r2SCAN+D3(BJ) gives SnCd3Se4 (No. 121) (uniaxially strained by +2% along [100]) a strain energy of 0.598 meV atom⁻¹ and an axial stress under uniaxial loading (tensile positive) of 0.326 GPa.

PET-OMat-S (machine-learned potential) gives ZrSrO3 (No. 62) (ε_biax = +2% in the (001) plane) a strain energy of 9.042 meV atom⁻¹ and a mean biaxial stress (tension positive) of 4.995 GPa.

rVV10 predicts that In2TeS4 (No. 12) (ε_biax = -1.5% in the (001) plane) has a strain energy of 1.785 meV atom⁻¹ and a mean biaxial stress (tension positive) of -0.724 GPa.

r²SCAN predicts that α-Zn2V2O7 (C2/c) (+3% biaxial strain in the (001) plane) has a strain energy of 7.320 meV atom⁻¹ and a mean biaxial stress (tension positive) of 3.006 GPa.